First-principles data

crystal; space group; functional; volume of the unit cell (Z = 4) [Å³]; volume per atom [Å³]
zinc sulphate; F-43m, No. 216; SevenNet-0 (machine-learned potential); 483.5; 20.15